r2SCAN+rVV10 predicts that Na3TbY2Te6 (space group C2/m) has an electron effective mass for density of states calculations of 1.3 mₑ, a NC (300 K) of 3.6e+19 cm^-3, an energy distance from the lowest conduction band to the next of 0.32 eV, a hole effective mass of 0.53 mₑ, a mh* (DOS) of 1.1 mₑ and an effective DOS Nv (T = 300 K) of 2.7e+19 cm^-3.

DFT-r2SCAN gives PdIn₂ (space group I4/mcm) an interband contribution to ε2 at 0.5 eV of 98, an interband contribution to ε2 at 0.75 eV of 61, an interband contribution to ε2 at 1 eV of 42, an interband contribution to ε2 at 1.25 eV of 27, an interband contribution to ε2 at 1.5 eV of 19 and an interband contribution to ε2 at 2 eV of 10.

DFT-r2SCAN gives the (101) surface of Y₂Ni₂Ga (space group Immm) (top layer Ga, then Y and, on the other side, top layer Y, then 2 Ni) a mean surface excess energy per unit area of 1.55 J/m^2 and a mean direction-averaged surface stress (tensile positive) of 1.4 N/m.

DFT-r2SCAN gives LaCuZnSi₂ (space group I-4m2) an elastic constant C11 of 185 GPa, an elastic constant C12 of 44.9 GPa, an elastic constant C13 of 70.5 GPa, an elastic constant C33 of 171 GPa, an elastic constant C44 of 70.5 GPa and an elastic constant C66 of 58.0 GPa.